Calculated properties

Nb₃AsTe₃ (P6₃/m) was studied in r2SCAN, where its a-axis CTE at 300 K equals 7.6 10⁻⁶/K, its thermal expansion coefficient along the b axis at 300 K equals 7.6 10⁻⁶/K and its coefficient of thermal expansion (CTE) in the c direction at 300 K equals 16.0 10⁻⁶/K. cobalt niobium oxide (CoNbO₄) (C2/m) was studied in r2SCAN+U, where its a-axis CTE at 300 K equals 0.3 10⁻⁶/K, its thermal expansion coefficient along the b axis at 300 K equals 4.2 10⁻⁶/K and its coefficient of thermal expansion (CTE) in the c direction at 300 K equals 4.5 10⁻⁶/K.